Within DFT (r2SCAN), Cu2Cr3NbS8 (#5) (remark: has imaginary modes) is found to have a min. phonon freq. (imag. as negative) of -67 1/cm.
Ba2AgF6 (#64) was studied in DFT (r2SCAN) (remark: has imaginary modes), where its min. phonon freq. (imag. as negative) equals -71 1/cm, its max. phonon frequency equals 491 1/cm and its ωLO,max at Γ equals 489 1/cm.
BiGaO3 (#8) was studied in DFT (r2SCAN) (remark: has imaginary modes), where its min. phonon freq. (imag. as negative) equals -39 1/cm, its max. phonon frequency equals 722 1/cm and its ωLO,max at Γ equals 697 1/cm.
RbFeF4 (P4/mmm) was studied in r2SCAN+U (remark: has imaginary modes), where its min. phonon freq. (imag. as negative) equals -87 1/cm, its max. phonon frequency equals 632 1/cm and its ωLO,max at Γ equals 610 1/cm.
AuAsP2O8 (#12) was studied in DFT (r2SCAN) (remark: has imaginary modes), where its min. phonon freq. (imag. as negative) equals -99 1/cm, its max. phonon frequency equals 1308 1/cm and its ωLO,max at Γ equals 1307 1/cm.
Bi2Sn2S5 (#164) was studied in r2SCAN+rVV10 (remark: has imaginary modes), where its min. phonon freq. (imag. as negative) equals -47 1/cm and its max. phonon frequency equals 259 1/cm.
Within DFT (r2SCAN), Ba3ScB9O18 (#176) (remark: has imaginary modes) is found to have a min. phonon freq. (imag. as negative) of -36 1/cm and a max. phonon frequency of 1552 1/cm.
SrMgSn2Se4 (P2/m) was studied in r2SCAN+rVV10 (remark: has imaginary modes), where its min. phonon freq. (imag. as negative) equals -65 1/cm, its max. phonon frequency equals 230 1/cm and its ωLO,max at Γ equals 229 1/cm.
CaGd2O4 (Cmcm) was studied in DFT (r2SCAN) (remark: has imaginary modes), where its min. phonon freq. (imag. as negative) equals -16 1/cm and its max. phonon frequency equals 582 1/cm.
Fe2ScF9 (#164) was studied in r2SCAN+U (remark: has imaginary modes), where its min. phonon freq. (imag. as negative) equals -40 1/cm, its max. phonon frequency equals 687 1/cm and its ωLO,max at Γ equals 687 1/cm.
Within DFT (r2SCAN), Ag2IrF6 (#136) (remark: has imaginary modes) is found to have a min. phonon freq. (imag. as negative) of -644 1/cm and a max. phonon frequency of 577 1/cm.
Sr2CaMoO6 (#225) was studied in DFT (r2SCAN) (remark: has imaginary modes), where its min. phonon freq. (imag. as negative) equals -184 1/cm and its max. phonon frequency equals 858 1/cm.
Within DFT (r2SCAN), barium molybdate(VI) (#62) (remark: has imaginary modes) is found to have a min. phonon freq. (imag. as negative) of -58 1/cm, a max. phonon frequency of 939 1/cm and an ωLO,max at Γ of 939 1/cm.
rubidium indium molybdate (#164) was studied in DFT (r2SCAN) (remark: has imaginary modes), where its min. phonon freq. (imag. as negative) equals -23 1/cm and its max. phonon frequency equals 990 1/cm.
GaGeTe3 (Cmc21) was studied in r2SCAN+rVV10 (remark: has imaginary modes), where its min. phonon freq. (imag. as negative) equals -10 1/cm and its max. phonon frequency equals 230 1/cm.
tungstyl chloride (#26) was studied in r2SCAN+rVV10 (remark: has imaginary modes), where its min. phonon freq. (imag. as negative) equals -52 1/cm and its max. phonon frequency equals 1047 1/cm.
Ba3P2O2S6 (P-3m1) was studied in r2SCAN+rVV10 (remark: has imaginary modes), where its min. phonon freq. (imag. as negative) equals -51 1/cm, its max. phonon frequency equals 1111 1/cm and its ωLO,max at Γ equals 1111 1/cm.
Within DFT (r2SCAN), ZrNiGa (#189) (remark: has imaginary modes) is found to have a min. phonon freq. (imag. as negative) of -49 1/cm and a max. phonon frequency of 275 1/cm.